Calculated properties

Crystal, Space group, Case, Method, Remark, Result
Cs₃BiSc₂Te₆, "C2/m, monoclinic", -, r2SCAN+rVV10, -, "band centre from the valence band top (filled shells, Sc 3d) -1.60 eV; electrons per atom (filled shells, Te 5s) 1.8; band centre from the valence band top (filled shells, Te 5s) -10.09 eV; electrons per atom (filled shells, Te 5p) 4.8; band centre from the valence band top (filled shells, Te 5p) -1.57 eV"
hexagonal Laves phase GdOs₂, -, -, r2SCAN, -, plasma frequency 3.88 eV; rms Fermi velocity 3.44 ×10⁵ m/s; resistivity times mean free path 12.0 ×10⁻¹⁶ Ω m²; lowest plasma frequency 3.61 eV; highest plasma frequency 4.37 eV; resistivity times mean free path along best axis 9.44 ×10⁻¹⁶ Ω m²
P₂TeO₆F₂, "P3̄, trigonal", -, r2SCAN+rVV10, -, computed least direct gap 4.24 eV; computed band gap with spin-orbit coupling 3.88 eV
cubic antiperovskite Ca3GeO, Pm-3m, -, r2SCAN, -, energy above hull 0.0 meV/atom; cohesive energy 4.34 eV/atom; density 3.33 g/cm³
GaAl₄P₅, "I4̄m2, tetragonal", -, PBEsol, -, elastic constant C13 65.15 GPa; elastic constant C33 129.0 GPa; elastic constant C44 60.57 GPa; Poisson's ratio (Hill average) 0.270; Vickers hardness (empirical estimate) 7.093 GPa; longitudinal speed of sound in a polycrystal 7.423 km/s
Cr₂ReO₆, "P4₂/mnm, tetragonal", 600 K, r2SCAN+U, -, cubic forces at classical thermal displacements percent of harmonic 19; four phonon percent of heat carrying phonons scattering 4; tunnelling percent of conductivity 3
Ba₂Y₃Se₆, "C2/m, monoclinic", -, r2SCAN+rVV10, -, interband ε2 (0.5 eV) 0.57; interband ε2 (0.75 eV) 0.15; interband ε2 (1 eV) 0.05; interband ε2 (1.25 eV) 0.06; interband ε2 (1.5 eV) 0.32; interband ε2 (2 eV) 0.34
NiSeO₃, "Pnma, orthorhombic", -, r2SCAN+U, -, highest mode slope 2.4 cm-1/GPa; highest mode Gruneisen parameter 0.35; least Gruneisen parameter of modes from 50 cm-1 0.21; bulk modulus 114 GPa
SnGeO₄, "I4₁md, tetragonal", "vacant Sn site, under the most favorable growth conditions for the defect", r2SCAN with HSE06 band edges, -, formation energy with Fermi level in mid gap 8.04 eV
MgCoF5, C2/c, -, r2SCAN+U, -, magnetic moment 0.00 μB per atom
Ru₂Sb₃As, "Pm, monoclinic", -, r2SCAN shifted to the HSE06 gap, -, computed onset above band gap 0.66 eV; onset of direct absorption at 10 per μm 1.32 eV; direct absorption at 589 nm 21 per μm; efficiency of an ideal solar cell 0.5 μm thick by direct absorption 7.0 %
PdSi4P4, P1, -, HSE06, -, computed band gap 0.28 eV
Y2FeIr5B2, P4/mbm, elements: metals, r2SCAN, another defect is cheaper, energy of the cheapest swap of two unlike atoms 1.89 eV
MoRu₂, "P6₃/mmc, hexagonal", -, r2SCAN, -, permittivity at 633 nm (ε1) -12; permittivity at 633 nm (ε2) 50
LiC₂HO₂, "P1̄, triclinic", +3% [100] uniaxial strain, PBEsol, -, "energy relative to the unstrained cell 0.908 meV/atom; uniaxial stress, positive in tension 1.008 GPa"
Mg2NiBr6, C2/m, "sheet, 2 layers", HSE06+D3, -, cleavage energy 0.16 J/m²